crystal & space group & theory & remark & result \\
\hline
Hf$_2$Rh & I4/mmm & r²SCAN & - & unit-cell volume (6 atoms) 110.8 Å³ \\
CaZn4Si3 & P4/mmm & optB88-vdW & - & unit cell volume (Z = 1) 143.1 Å³ \\
La$_2$NiTiS$_6$ & Fm$\bar{3}$m & GGA-PBE & - & conventional cell volume 801.0 Å³; number of formula units Z 4; volume per atom 20.02 Å³ \\
Ni$_3$Ga$_3$Al & Ia$\bar{3}$d & r²SCAN & - & cell volume (Z = 16) 1452 Å³ \\
Sr$_2$MnFeO$_6$ & Fm$\bar{3}$m & r²SCAN+U & - & conventional cell volume (Z = 4) 456.0 Å³ \\
MgTa2O6 & C2/m & HSE & doubtful: the cells may differ in a second way, such as a distortion that only some of them made, so their differences needn't come from the stated change & unit cell volume (Z = 2) 222.9 Å³; volume per atom 12.38 Å³ \\
L12 LaPd$_3$ & - & MACE-MPA-0 (machine-learned potential) & - & unit cell volume (Z = 1) 76.81 Å³; volume per atom 19.20 Å³ \\
Ge(SO4)2 & P-3 & r²SCAN+D4 & - & unit cell volume (11 atoms) 127.8 Å³ \\
WAs & P6$_3$/mmc & AM05 & - & volume of the conventional unit cell 125.2 Å³; number of formula units Z 4; volume per atom 15.65 Å³ \\
Ti$_2$CuO & P4/nmm & r²SCAN & - & volume of the unit cell (8 atoms) 94.00 Å³ \\
La$_2$SnSe$_4$ & C2/m & PET-OMAD-S (machine-learned potential) & - & conventional cell volume 436.8 Å³; number of atoms in the cell 14; volume per atom 31.20 Å³ \\
Cd$_3$PI$_2$Br & Pm & r²SCAN+rVV10 & - & unit cell volume 238.6 Å³; number of atoms in the cell 7 \\